Simulation summary

Ga3AlN4 (P3m1) (+2.4% biaxial strain in the (0001) plane) was studied in r2SCAN, where its strain perpendicular to the (0001) plane equals -1.164 %.

CoHgMnF6 (P42nm, #102) was studied in PBE+U, where its heat of formation equals -2.3 eV per atom.

Within MACE-MPA-0 (machine-learned potential), Hf4InGa (C2/m) is found to have a minimum optical phonon frequency ω_min at the Γ point (imaginary modes negative) of 38.90 cm-1.

Within r2SCAN, Ga5AgSc6 (Cmmm, #65) is found to have a (ρλ)_max (worst transport axis) of 26.1 ×10⁻¹⁶ Ω m².

The (101) surface plane of tetragonal MgF2 (terminated by F over Mg) was studied in r2SCAN, where its occupied surface-state energy relative to the VBM equals 0.61 eV, its offset of the empty surface band minimum below the bulk CBM equals 0.35 eV and its mean tensile surface stress (τ_11 + τ_22)/2 equals 0.9 N/m.

AlMnB (C2/m, #12) was studied in PBEsol, where its density of electronic states g(E) within roughly 0.4 eV on either side of the Fermi level equals 0.333 states/eV per atom.

Within r2SCAN, Co3CrHf2 (R-3m, #166) is found to have an imaginary part of the interband dielectric function at 3 eV of 18 and an imaginary part of the interband dielectric function at 5 eV of 8.2.

Pd2CoFe (I4/mmm, #139) was studied in HSE06 (remark: doubtful: it includes the strain energy of another functional's geometry), where its heat of formation equals -0.4 eV per atom.

The (100) surface plane of WO3 (P212121, #19) (terminated by W over O, from the bulk band edges) was studied in r2SCAN, where its valence band maximum below the vacuum level equals 8.7 eV.

Ir2CsSb2 (I4/mmm, #139) was studied in r2SCAN+rVV10, where its unscreened Drude plasma frequency ħω_p equals 3.12 eV, its smallest principal value of unscreened ħω_p equals 1.76 eV, its lowest-energy plasmon equals 0.83 eV, its width of the transparent region above the plasmon frequency equals 0.00 eV, its fraction of incident sunlight absorbed by an opaque specimen equals 61 % and its visible light transmission (VLT) through a 10 nm film equals 30 %.

Within OFR2, YbWF6 (Fm-3m) is found to have a density of electronic states g(E) within roughly 0.2 eV on either side of the Fermi level of 1.796 states/eV per atom.

Interstitial O in beta-AgVO3 (Cm) (in equilibrium with the phases into which the crystal would decompose) was studied in r2SCAN with HSE06 band edges, where its formation energy at the VBM for charge state 0 equals 1.92 eV and its formation energy at the VBM for charge state -2 equals 5.56 eV.

Within r2SCAN, MnTl3O6 (R-3, #148) is found to have a per-atom electron population of the occupied O(2p) states of 4.9 and a centroid of the occupied O 2p PDOS (E_F = 0) of -4.11 eV.

Within HSE06 + spin-orbit coupling, Li2BaCd2Ge2 (R-3m) is found to have an intrinsic σ/τ at room temperature of 140 ×10¹⁸ per Ω m s, an intrinsic σ/τ at 600 K of 140 ×10¹⁸ per Ω m s and an intrinsic σ/τ at 900 K of 140 ×10¹⁸ per Ω m s.

Within HSE06, FeCrNb2 (Fm-3m, #225) (remark: doubtful) is found to have a mean Fermi speed of 5.822 10⁵ m/s.

La3Ga2Ge2 (C2/m) was studied in r2SCAN, where its unscreened Drude plasma frequency ħω_p equals 2.71 eV, its smallest principal value of unscreened ħω_p equals 2.44 eV, its lowest-energy plasmon equals 13.58 eV, its fraction of incident sunlight absorbed by an opaque specimen equals 51 %, its visible light transmission (VLT) through a 10 nm film equals 25 % and its hyperbolic bandwidth equals 0.00 eV.

AgCuTi (P4/nmm, #129) was studied in r2SCAN, where its calculated E_g equals 0.0 eV.

Within r2SCAN, Cu3OF5 (P1, #1) is found to have a Cu-3d N(E_F) per eV per Cu atom of 0.17, an O-2p N(E_F) per eV per O atom of 0.18 and a F-2p N(E_F) per eV per F atom of 0.029.

AlScY2O6 (R-3, #148) was studied in G0W0+BSE, where its binding energy of the lowest Q = 0 exciton equals 0.685 eV, its 589 nm reflectivity equals 11.21 % and its index of refraction n for 589 nm light equals 2.006.

NaTl5I6 (C2/m) was studied in r2SCAN shifted to the HSE06 gap + spin-orbit coupling, where its n_∞ equals 2.38, its ion-clamped dielectric constant equals 5.68, its index of refraction n for 589 nm light equals 2.62, its long-wavelength birefringence equals 0.020, its optical anisotropy Δn (589 nm) equals 0.031 and its optical absorption edge at 1 μm⁻¹ (direct transitions only) equals 2.61 eV.

Within r2SCAN, Zn15Ag4Pd (P4/mmm, #123) is found to have a free-carrier plasma frequency of 8.08 eV, a v_F,rms of 13.0 ×10⁵ m/s, a product of resistivity and mean free path of 10.3 ×10⁻¹⁶ Ω m², a minimum plasma frequency of 7.91 eV, a maximum plasma energy ħω_p of 8.17 eV and a figure of merit ρλ along the optimal transport axis of 10.0 ×10⁻¹⁶ Ω m².

La3RuAl3Si2 (P-62m) was studied in r2SCAN, where its imaginary part of the interband dielectric function at 0.5 eV equals 27, its imaginary part of the interband dielectric function at 0.75 eV equals 16, its imaginary part of the interband dielectric function at 1 eV equals 14, its imaginary part of the interband dielectric function at 1.25 eV equals 22, its imaginary part of the interband dielectric function at 1.5 eV equals 17 and its imaginary part of the interband dielectric function at 2 eV equals 21.

Within r2SCAN, AlZr2Sc (P4/mmm, #123) is found to have a density of electronic states g(E) within roughly 0.4 eV on either side of the Fermi level of 0.916 states/eV per atom.

half-Heusler SnPtTh was studied in r2SCAN, where its centre of the most intense infrared absorption band equals 108 cm-1, its IR intensity of the most intense mode equals 123 km/mol, its IR intensity summed over all modes equals 146 km/mol and its frequency of the highest polar LO mode equals 143 cm-1.